DFT results

monoclinic HfO2 in P2_1/c, substitutional La impurity at the Hf site adjacent to a substitutional La impurity at the Hf site | r²SCAN (remark: the host may rearrange around La_Hf–La_Hf(0)) | E_bind for (La_Hf–La_Hf)× formed from La_Hf× + La_Hf× (isolated defects minus complex) 0.50 eV